[r²SCAN+rVV10] Hf(0001)/Mg₂V₂O₇(001) stack (remark: this method failed a lab check: work of separation): work of separation = 3.32 J/m²
[PBEsol] Sc₆In₂N [Fm3̄m], ε_biax = +1.5% in the (111) plane: density of states within about 0.2 eV of the Fermi level = 0.903 states/eV per atom, energy relative to the unstrained cell = 4.963 meV/atom, mean in-plane stress, positive in tension = 2.683 GPa
[r²SCAN] Na₂HoMoO₄(PO₄) [Ibca]: electrons per atom (filled shells, Ho 5d) = 1.2, band centre from the valence band top (filled shells, Ho 5d) = -2.92 eV, electrons per atom (filled shells, Mo 4d) = 3.4, band centre from the valence band top (filled shells, Mo 4d) = -3.24 eV, electrons per atom (filled shells, P 3p) = 1.0, band centre from the valence band top (filled shells, P 3p) = -4.67 eV
[r²SCAN] La2MgIr2 [Immm]: field gradient Vzz (La) = 6.75 ×10²¹ V/m², field gradient's asymmetry (La) = 0.65, quadrupole coupling size (La) = 33.6 MHz, highest NQR line (La) = 6.89 MHz, field gradient Vzz (Mg) = 3.55 ×10²¹ V/m², field gradient's asymmetry (Mg) = 0.49
[r²SCAN] CaLaNiCu [Amm2]: plasma frequency = 3.57 eV, rms Fermi velocity = 3.76 ×10⁵ m/s, resistivity times mean free path = 15.9 ×10⁻¹⁶ Ω m², lowest plasma frequency = 2.65 eV, highest plasma frequency = 4.10 eV, resistivity times mean free path along best axis = 12.7 ×10⁻¹⁶ Ω m²
[r²SCAN+rVV10 with HSE06 band edges] Cu₂ZnSiTe₄(110)/NaScO₂(101̄1) heterointerface: valence offset (film less substrate) = 2.30 eV, conduction offset (film less substrate) = -2.61 eV
[isotropic Eliashberg theory in r²SCAN] Zr2Nb12N [P4mm], spin-orbit: if heavy: superconducting temperature by isotropic Eliashberg theory in r2SCAN, with any correction for spin-orbit coupling = 14.4 K
[HSE06] (110)-oriented cubic YOF surface [F4̄3m], terminated by YOF over YOF, from the bulk band edges: surface electron affinity = -0.92 eV
[HSE06] LaMgMnH₆ [F4̄3m]: theoretical least direct gap = 3.51 eV, theoretical band gap with spin-orbit coupling = 3.31 eV, density = 4.47 g/cm³, energy above competing phases = 43 meV/atom
[r²SCAN] Sr2MgIn12 [P4/nbm]: quadrupole coupling size (Mg) = 1.52 MHz, highest NQR line (Mg) = 0.457 MHz
[HSE06] Pr₂OS₂ [P2₁/c] (remark: 4f levels left out): theoretical least direct gap = 3.36 eV
[r²SCAN+rVV10] La4GeBiSe2 [P2/m]: elastic constant (C44) = 51.9 GPa, elastic constant (C55) = 50.3 GPa, elastic constant (C66) = 38.5 GPa, elastic constant (C15) = -21.5 GPa, elastic constant (C25) = 18.6 GPa, elastic constant (C35) = 0.5 GPa
[r²SCAN] Zr₈C₄O₃ [R3̄m]: shear modulus = 118 GPa, Young's modulus = 294 GPa
[r²SCAN] cubic Laves phase YbAl₂: mean Bader charge (Yb) = 1.19 e, mean Bader charge (Al) = -0.60 e
[r²SCAN] Ca₄LaBiTa₂O₁₂ [P2₁]: net moment = 0.00 μB/atom
[HSE06] Au₄Si [I4/m]: energy of formation = 0.13 eV/atom
[r²SCAN] YHfAu₆ [Pmm2]: permittivity at 633 nm (ε1) = -0.15, permittivity at 633 nm (ε2) = 14
[PBEsol] GaVO₄ [F4̄3m]: volume = 22.3 Å³/atom
[r²SCAN+U] SrV₀.₂₅Nb₀.₇₅O₃ [Pm3̄m], disordered solid solution: mean nearest neighbour distances (V–O) = 2.05 Å, mean nearest neighbour distances (Nb–O) = 2.01 Å
[r²SCAN] Y₇Pt₃ [P6₃mc]: nearest neighbours (Y–Pt) = 2.85 Å
[r²SCAN] ZrMnGe [Pnma], (101) surface: work function = 3.59 eV
[r²SCAN+rVV10] Ba₃SrS₄ [P4/mmm]: electron mass (in the ab plane) = 0.38 m_e, electron mass (along c) = 0.75 m_e
[HSE06] ZrSiO4 [I41/amd], Y on Zr's site next to Y on Zr's site: binding energy (positive if they attract) (Y_Zr(0) + Y_Zr(0) → Y_Zr–Y_Zr(0)) = 0.36 eV, binding energy (positive if they attract) (Y_Zr(-1) + Y_Zr(0) → Y_Zr–Y_Zr(-1)) = 0.13 eV, binding energy (positive if they attract) (Y_Zr(-1) + Y_Zr(-1) → Y_Zr–Y_Zr(-2)) = -0.33 eV
[r²SCAN] SrO [P6₃/mmc]: electron density of states mass = 0.42 m_e, effective density of conduction states at 300 K = 6.8e+18 per cm³, distance to the next conduction band = 3.59 eV, hole mass = 1.1 m_e, hole density of states mass = 2.2 m_e, effective density of valence states at 300 K = 8.3e+19 per cm³
[r²SCAN+U shifted to the HSE06 gap] Ba₄Mn₂PtO₁₀ [Cmce]: refractive index at long wavelengths = 2.20, electronic permittivity = 4.85, refractive index at 589 nm = 2.29, birefringence at long wavelengths = 0.077, birefringence at 589 nm = 0.076, Abbe number = 16
[r²SCAN] Sr₂Pd₂In [C2/c], neutral V_{Pd}, in the palladium-rich limit: defect formation energy = 1.60 eV
[r²SCAN] NiAgSn₆ [R3̄]: colour CIELAB (L*) = 91, colour CIELAB (a*) = 0.00, colour CIELAB (b*) = 1, colour CIELAB (C*) = 1
[r²SCAN+U] Li₂SrUF₈ [I4̄]: distance to the next valence band of its spin = 0.16 eV
[r²SCAN+U] Bi₂FeAlO₆ [R3]: highest phonon frequency = 707 cm-1, mean phonon frequency = 326 cm-1, Debye temperature of the mean phonon frequency = 626 K, widest phonon gap = 35 cm-1, zero point energy = 60.7 meV/atom, isochoric specific heat at 298 K = 0.331 J/(g K)
[optB88-vdW] FePd₂ [Pnma]: net moment = 1.25 μB/atom
[HSE06] YTe₂ [P4/nmm]: theoretical band gap with spin-orbit coupling = 0.00 eV
[r²SCAN] α-NbO2 [I41/a], (101) surface (remark: perhaps lowered by a distortion): surface energy = 1.29 J/m2